compound	symmetry	theory	remark	result
barium silicide Ba3Si4	Immm, No. 71	DFT (r2SCAN)	-	conventional cell volume (14 atoms) 399.8 Å³
TiSiC2	P-4m2, No. 115	PET-MAD-S 1.6 (machine-learned potential)	-	volume of the unit cell (Z = 1) 46.72 Å³
MgHg5S3Se3	Pm, No. 6	DFT (PBE)	-	unit-cell volume (12 atoms) 344.9 Å³
intermetallic BaAu4Bi4	I4/m, No. 87	hybrid DFT (HSE06)	-	volume of the unit cell (18 atoms) 514.7 Å³
intermetallic Hf5Ru3	P4/mmm, No. 123	DFT (PBEsol)	-	volume of the unit cell (8 atoms) 140.6 Å³
BN	F-43m	CHGNet 0.3.0 (machine-learned potential)	-	cell volume V (Z = 4) 47.53 Å³; volume per atom 5.941 Å³
orthorhombic InVO4	-	DFT (PBEsol)	-	unit-cell volume (24 atoms) 325.7 Å³
scandium aluminum nitride Sc2AlN3	P-3m1, No. 164	DFT (r2SCAN)	-	cell volume 62.02 Å³; number of formula units Z 1
intermetallic Pd2Hg	Cmmm, No. 65	r²SCAN+rVV10	-	unit cell volume (Z = 4) 195.8 Å³; volume per atom 16.32 Å³
InB4NAs4	R3m, No. 160	MACE-MPA-0 (machine-learned potential)	-	unit cell volume (hexagonal axes) 433.1 Å³; number of formula units Z 3
magnesium lead oxide MgPbO2	P4mm, No. 99	rev-vdW-DF2	doubtful	cell volume (Z = 1) 70.02 Å³
TlGaSb2	P4/mmm	SCAN	-	unit cell volume 105.8 Å³; number of atoms in the cell 4
intermetallic TiTa7	P4/mmm, No. 123	DFT (PBEsol)	-	cell volume V (8 atoms) 140.1 Å³; volume per atom 17.52 Å³
sodium platinum antimonide NaPt4Sb2	R-3m, No. 166	SevenNet-0 (machine-learned potential)	-	unit cell volume (hexagonal axes) 435.8 Å³; number of formula units Z 3
ScAlO3	R-3	SevenNet-0 (machine-learned potential)	-	conventional cell volume (hexagonal axes) 308.5 Å³; number of atoms in the cell 30
Cd2Hg3S2Se3	Cm	PET-MAD-S 1.6 (machine-learned potential)	-	volume of the unit cell 558.3 Å³; number of formula units Z 2
TlScZr2Se6	P-31m	DFT (r2SCAN)	-	cell volume V (10 atoms) 309.7 Å³; volume per atom 30.97 Å³
cesium bismuth tantalum oxide CsBiTa2O7	Pmm2, No. 25	DFT (r2SCAN)	-	conventional cell volume (Z = 1) 175.8 Å³
yttrium copper tungsten oxide Y12Cu11WO28	P1, No. 1	r²SCAN+U	-	conventional cell volume (52 atoms) 749.8 Å³
V3FeGa2	Cmmm	DFT (r2SCAN)	-	unit cell volume 328.6 Å³; number of atoms in the cell 24
Pb2As3O6Br	P2_1/m, No. 11	r²SCAN+rVV10	-	volume of the conventional unit cell 443.8 Å³; number of formula units Z 2; volume per atom 18.49 Å³
KRbCl2F2	Cmcm, No. 63	HSE03	-	volume of the unit cell (24 atoms) 585.4 Å³
zirconium titanium palladium silicide ZrTiPd2Si4	Pm, No. 6	DFT (r2SCAN)	-	unit cell volume 125.3 Å³; number of formula units Z 1
indium gallium arsenide In4Ga3As7	R3m, No. 160	DFT (PBE)	-	unit cell volume (hexagonal axes, Z = 3) 1140 Å³